Formula, Functional, Work of separation [J m⁻²], Closest atomic contact across the interface [angstrom], Contact potential difference (CPD) [eV]
face-centered cubic Rh(110) grown on CuAu-type NbIr(110), r²SCAN+rVV10, 5.48, 2.46, -0.06